Calculated properties

TmAuIn (#189) by r²SCAN => colour CIELAB (L*) 80, colour CIELAB (a*) -3, colour CIELAB (b*) 10, colour CIELAB (C*) 10